Within r2SCAN, Mn3Fe3Ga2 [P-4m2, #115] is found to have a bulk modulus of 112 GPa.
Within HISS, molybdenum monoarsenide [P4/nmm, #129] is found to have a lowest optical phonon at the zone centre (negative if imaginary) of 139.6 cm⁻¹.
Ca2MgIn [Fm-3m, #225] was studied in r2SCAN, where its electrons per atom (filled shells, In 5s) equals 1.6, its band centre from the Fermi level (filled shells, In 5s) equals -5.28 eV, its electrons per atom (filled shells, In 5p) equals 3.7 and its band centre from the Fermi level (filled shells, In 5p) equals -1.34 eV.
Sr4Bi2O [I4mm, #107] was studied in r2SCAN and r2SCAN+rVV10, where its electronic permittivity equals 8.10, its ionic permittivity equals 14.5, its refractive index equals 2.85, its birefringence equals 0.110, its reflectance below the gap equals 0.230 and its electronic polarisability equals 36.7 Å³ per formula unit.
Within r2SCAN+U+rVV10, NiAl2O4 [R-3m] is found to have a bulk modulus of 82 GPa.
Na2InMoF8 [Cmmm, #65] was studied in r2SCAN+U shifted to the HSE06 gap, where its onset of direct absorption at 1 per μm equals 4.83 eV, its calculated onset above band gap equals 1.75 eV, its onset of direct absorption at 10 per μm equals 7.19 eV, its direct absorption at 589 nm equals 0.00 per μm and its efficiency of an ideal solar cell 0.5 μm thick by direct absorption equals 0.1 %.
Zn5Te4S [Imm2, #44] was studied in r2SCAN with spin–orbit coupling, where its undoped Seebeck coefficient with scattering by density of states (900 K) equals -727 μV/K.
Within DD-PBE0, Ag3SnF7 [Cm, #8] (at 8 GPa) is found to have a calculated smallest direct gap of 3.773 eV.
Within r2SCAN+U, Ni2ZrO5 [Cmcm, #63] is found to have a net moment of 0.25 μB per atom.
ScFe4B [P6/mmm, #191] was studied in r2SCAN, where its unscreened plasma energy of free electrons equals 3.62 eV, its least unscreened plasma energy over polarisations equals 2.82 eV, its lowest plasmon equals 16.33 eV, its plasmonic quality −ε1/ε2 at 633 nm equals 0.09, its sunlight absorbed by an opaque piece equals 40 % and its daylight through a 10 nm film equals 22 %.
In3GaP2As2 [Amm2, #38] ([100], [010] shear strain component = +2.25%) was studied in LDA, where its energy relative to the unstrained cell equals 0.891 meV/atom and its shear stress equals 0.505 GPa.
Electrons in BaY2O4 [Cmcm] was studied in r2SCAN with spin–orbit coupling, where its highest power factor over relaxation time (300 K) equals 3.7 ×10¹⁰ W/(m K² s), its highest power factor over relaxation time (600 K) equals 10 ×10¹⁰ W/(m K² s) and its highest power factor over relaxation time (900 K) equals 19 ×10¹⁰ W/(m K² s).
MnRuPdSn [I-4m2, #119] was studied in r2SCAN, where its states at Fermi level with spin-orbit coupling equals 0.21 per eV per atom.
Mg4Ag5Au [C2/m, #12] was studied in r2SCAN, where its calculated band gap with spin-orbit coupling equals 0.00 eV.
Y2Ru2Si [C2/c, #15] was studied in r2SCAN, where its permittivity at 633 nm (ε1) equals 3.6 and its permittivity at 633 nm (ε2) equals 22.
Within r2SCAN, KGaTe2 [I-42d] is found to have a density of 4.151 g/cm³, a mean distance to the nearest neighbour of 2.848 Å, a lattice constant a of 7.875 Å, a lattice constant c of 9.393 Å and a mean distance from the K site to its 4 nearest neighbours of 3.504 Å.